Calculated properties

Compound	Symmetry	Theory	Result
monoclinic Ti2ZnCaO6	C2/c, no. 15	r²SCAN	unit cell volume 546.4 Å³; number of atoms in the cell 40
TmZnAsS	R-3m	r²SCAN	unit cell volume (hexagonal axes) 510.7 Å³; number of atoms in the cell 24; volume per atom 21.28 Å³
Tl2Se5	I4/m	r²SCAN	unit cell volume 409.9 Å³; number of formula units Z 2
ilmenite-type zinc metagermanate	-	LDA	unit cell volume (hexagonal axes) 287.8 Å³; number of atoms in the cell 30
orthorhombic PtCa2O4	Pbam, no. 55	GGA-PBE	unit cell volume 180.6 Å³; number of formula units Z 2
orthorhombic NaAlH4 (sodium alanate)	Cmcm, no. 63	GAM	unit cell volume 341.7 Å³; number of atoms in the cell 24
tetragonal CdRuPu2	P4/mmm, no. 123	GGA-PBE	unit cell volume (8 atoms) 181.6 Å³
monoclinic Sn4PbMgS6	P2/m, no. 10	GGA-PBEsol	unit cell volume 278.0 Å³; number of atoms in the cell 12
orthorhombic Cr2NbC2N	Amm2, no. 38	r²SCAN	unit cell volume (Z = 2) 110.1 Å³
orthorhombic Be3CdS3Se	Pmm2, no. 25	LDA	unit cell volume (Z = 1) 133.0 Å³
trigonal PtNi6Ge4	P3m1, no. 156	r²SCAN	unit cell volume (Z = 1) 144.2 Å³
monoclinic YSiF7	P2_1/c, no. 14	r²SCAN	unit cell volume 437.8 Å³; number of atoms in the cell 36; volume per atom 12.16 Å³
trigonal LaLuO3 (lanthanum lutetium oxide)	P3m1, no. 156	PBE+D3	unit cell volume 73.29 Å³; number of atoms in the cell 5; volume per atom 14.66 Å³
cubic gallium antimonide	-	r²SCAN	unit cell volume 230.8 Å³; number of atoms in the cell 8
trigonal HfTeS	P3m1, no. 156	optB86b-vdW	unit cell volume 78.03 Å³; number of formula units Z 1
rhombohedral RhNiF6	R-3, no. 148	r²SCAN	unit cell volume (hexagonal axes) 280.6 Å³; number of formula units Z 3